At the r2SCAN's bands fitted to HSE06's (with spin-orbit coupling) level, AlBiTeO₆ in P312, trigonal shows a band gap of the bands used, in HSE06 with spin-orbit coupling of 3.22 eV.
At the r2SCAN's bands fitted to HSE06's (with spin-orbit coupling) level, Al2Se3 in Cc shows a band gap of the bands used, in HSE06 with spin-orbit coupling of 2.89 eV.
According to r2SCAN's bands fitted to HSE06's (with spin-orbit coupling), ordered Mg₀.₈Zn₀.₂Se in P2₁, monoclinic (temperature: 900, bands: hse06, carriers: electrons, doping: 19) has a band gap of the bands used, in HSE06 with spin-orbit coupling of 3.29 eV.
According to r2SCAN's bands fitted to HSE06's (with spin-orbit coupling), Sn₂Na₄Sb₂IBr in R3m, rhombohedral (temperature: 600, bands: hse06, carriers: electrons, doping: 19) has a band gap of the bands used, in HSE06 with spin-orbit coupling of 1.07 eV.
According to r2SCAN's bands fitted to HSE06's (with spin-orbit coupling), K₂WSe₄ (potassium tetraselenotungstate) in Pnma, orthorhombic has a band gap of the bands used, in HSE06 with spin-orbit coupling of 1.78 eV.
At the r2SCAN's bands fitted to HSE06's (with spin-orbit coupling) level, CdSbS₂Br in C2/m, monoclinic shows a band gap of the bands used, in HSE06 with spin-orbit coupling of 2.28 eV.